With DFT (r2SCAN), we obtain for tetragonal Cu₈Au (I4/mmm, #139) (remark: metallic, and in good metals electrons carry most of the heat) a Pugh ratio (K/G) of 3.04, a longitudinal speed of sound of 4.68 km s⁻¹, a shear sound velocity of 2.24 km s⁻¹, an average sound velocity of 2.52 km s⁻¹, a characteristic Debye temperature Θ of 326 K and a κph,min of 0.96 W/(m K).
Calculations on trigonal ZnCoTeO₆ (P-31c, #163) with r2SCAN+U yield an average on-site IFC (Zn) of 90 N/m, an average on-site IFC (Co) of 510 N/m, an average on-site IFC (Te) of 665 N/m and an average on-site IFC (O) of 244 N/m.
Calculations on trigonal Mg₅ZnS₂Te₄ (P3m1, #156) ((0001) biaxial strain, ε = +1.2%) with PET-MAD-S 1.6 (machine-learned potential) yield a frequency of the lowest Γ-point optical mode (negative values denote imaginary frequencies) of 19.94 1/cm.
With DFT (PBEsol), we obtain for hexagonal Pt₂Zn₄GaSi (P-6m2, #187) an atomic volume of 15.1 Å³ per atom.
With r2SCAN+SOC, we obtain for electrons in BaYCuTe2S (Cmcm) (remark: The undoped crystal's own electrons and holes change the coefficient by 10 μV/K or more up to 10¹⁸ per cm³ at 900 K, and the second set's often at heavier doping and lower temperature too. Those values hang on the gap, and on giving electrons and holes the same relaxation time. r2SCAN usually makes a gap too narrow. HSE06 gives these bands a gap of 1.06 eV) a Seebeck coefficient (1e+18 cm⁻³ doping, 900 K) of -322 uV/K, a Seebeck coefficient (1e+19 cm⁻³ doping, 900 K) of -343 uV/K and a Seebeck coefficient (1e+20 cm⁻³ doping, 900 K) of -166 uV/K.
Calculations on the boron–carbon complex (B_Si–Cᵢ) in 4H-silicon carbide (P6₃mc, #186) with hybrid DFT (HSE06) yield a binding energy (positive means attraction) for (B_Si–Cᵢ)[+] from B_Si[−] + Cᵢ[2+] of 4.10 eV, a binding energy (positive means attraction) for (B_Si–Cᵢ)[0] from B_Si[−] + Cᵢ[+] of 3.29 eV and a binding energy (positive means attraction) for (B_Si–Cᵢ)[−] from B_Si[−] + Cᵢ[0] of 2.17 eV.
With DD-RSH-CAM, we obtain for a selenium dopant on an oxygen site (Se_O) in anatase titanium dioxide (remark: further charges may be stable) a (2+/0) charge transition level above the VBM of 3.13 eV and a (2+/0) charge transition level below the CBM of 1.51 eV.
Calculations on a vacant tellurium site (Va_Te) in tetragonal ordered Hg₀.₄Cd₀.₄Zn₀.₂Te (I-4m2, #119) (crystallographic site 2c, frac. coords. [0, 0.5, 0.25]) with hybrid DFT (HSE06) yield a (2+/0) charge transition level above the VBM of 0.59 eV and a (2+/0) charge transition level below the CBM of 0.28 eV.
Calculations on monoclinic PaUO₅ (C2/c, #15) with hybrid DFT (HSE06) yield a computed minimum vertical gap between the valence and conduction bands of 3.55 eV.
Calculations on tetragonal Pt₂Ge (I4/mmm, #139) (at the lattice parameters of Pt₂Si) with TASK yield a N(E) within ~0.2 eV of EF of 0.222 states/eV per atom and an average Fermi velocity of 11.90 10⁵ m/s.
With r2SCAN+rVV10, we obtain for triclinic BiRuO₅ (P1, #1) a single-layer electron affinity of 6.63 eV, a single-layer total magnetization of 1 μB per formula unit, a monolayer thickness t (top to bottom atomic plane) of 5.86 Å, a d_interlayer (bulk) of 7.44 Å and a shortest distance between atoms in adjacent layers of 2.71 Å.
With DFT (r2SCAN), we obtain for tetragonal VZn₃ (P4/mmm, #123) an elastic stiffness constant C11 of 170 GPa, an elastic stiffness constant C12 of 44.2 GPa, an elastic stiffness constant C13 of 87.0 GPa, an elastic stiffness constant C33 of 175 GPa, an elastic stiffness constant C44 of 98.9 GPa and an elastic stiffness constant C66 of 79.4 GPa.